{"formula": "Ge8Mn2Nb9", "sg": "Pnma", "xc": "r²SCAN", "cell volume (Z = 4) [Å³]": 1247}
{"formula": "K4MgF6", "sg": "R-3c", "xc": "r²SCAN+rVV10", "cell volume (hexagonal axes) [Å³]": 1056, "number of formula units Z": 6, "volume per atom [Å³]": 16.00}
{"formula": "Ge3O8Sn5", "sg": "Imm2", "xc": "rVV10", "cell volume [Å³]": 556.9, "number of formula units Z": 2}
{"formula": "cubic palladium diselenide", "xc": "PET-MAD-S 1.6 (machine-learned potential)", "cell volume (12 atoms) [Å³]": 245.8}
{"formula": "Co8Fe", "sg": "I4/mmm", "xc": "r²SCAN", "cell volume [Å³]": 197.3, "number of atoms in the cell": 18, "volume per atom [Å³]": 10.96}
{"formula": "CsNb4O10", "sg": "P-1", "xc": "r²SCAN", "cell volume [Å³]": 536.4, "number of atoms in the cell": 30}
{"formula": "Mg3VO4", "sg": "P2/c", "xc": "HSE06", "cell volume (16 atoms) [Å³]": 151.1}
{"formula": "anti-rutile dititanium nitride", "xc": "PET-OMAD-S (machine-learned potential)", "cell volume (Z = 2) [Å³]": 72.11}
{"formula": "CuPtTi4", "sg": "P4/mmm", "xc": "GGA-PBEsol", "cell volume [Å³]": 91.60, "number of atoms in the cell": 6}
{"formula": "CoCu4", "sg": "R-3m", "xc": "PET-OMat-S (machine-learned potential)", "cell volume (hexagonal axes) [Å³]": 173.9, "number of formula units Z": 3, "volume per atom [Å³]": 11.59}
{"formula": "BiOY3", "sg": "Pm-3m", "xc": "r²SCAN+rVV10", "cell volume (5 atoms) [Å³]": 109.4}
{"formula": "lithium metatitanate (Li2TiO3)", "sg": "Pmmn", "xc": "r²SCAN", "cell volume [Å³]": 103.3, "number of atoms in the cell": 12, "volume per atom [Å³]": 8.610}
{"formula": "AsCaClMg", "sg": "R-3m", "xc": "MACE-MPA-0+D3(BJ) (machine-learned potential)", "cell volume (hexagonal axes) [Å³]": 588.3, "number of formula units Z": 6, "volume per atom [Å³]": 24.51}
{"formula": "Y3Sc2Ge3", "sg": "P63/mcm", "xc": "GGA-PBE", "cell volume [Å³]": 369.4, "number of atoms in the cell": 16}
{"formula": "BaO12SeSi3Sm4", "sg": "P-6", "xc": "r²SCAN", "cell volume (Z = 2) [Å³]": 586.7}
{"formula": "FrSe2Y", "sg": "R-3m", "xc": "HSE06", "cell volume (hexagonal axes) [Å³]": 399.0, "number of formula units Z": 3}
{"formula": "L12 Pt3Sn", "sg": "Pm-3m", "xc": "MACE-MPA-0 (machine-learned potential)", "cell volume [Å³]": 66.82, "number of atoms in the cell": 4}
{"formula": "Au3In2Ni2Pd2", "sg": "Cm", "xc": "SOGGA", "cell volume [Å³]": 276.5, "number of atoms in the cell": 18}
{"formula": "Ga5Pd", "sg": "P-62m", "xc": "HSE06", "cell volume [Å³]": 102.1, "number of formula units Z": 1}
{"formula": "CdCu2Y2", "sg": "Immm", "xc": "GGA-PBEsol", "cell volume (Z = 2) [Å³]": 202.8}
{"formula": "LiSbS2", "sg": "C2/c", "xc": "GGA-PBEsol", "cell volume [Å³]": 315.8, "number of formula units Z": 4, "volume per atom [Å³]": 19.74}
{"formula": "CdCs2Se4Sn", "sg": "I-42m", "xc": "r²SCAN+rVV10", "cell volume (16 atoms) [Å³]": 524.5}
{"formula": "HfS5SeZr", "sg": "Pm", "xc": "optPBE-vdW", "cell volume [Å³]": 176.9, "number of formula units Z": 1}
{"formula": "GaNaP", "sg": "C2/m", "xc": "r²SCAN", "cell volume [Å³]": 255.1, "number of atoms in the cell": 12}